Simulation summary

| Crystal | Symmetry | System | Functional | E_form [eV] |
|---|---|---|---|---|
| cubic Bi2(CO3)3 | I213, cubic | neutral O vacancy, 24c position, (x, y, z) = (0.0, 0.13, 0.27), oxygen-rich environment | r2SCAN | 3.84 |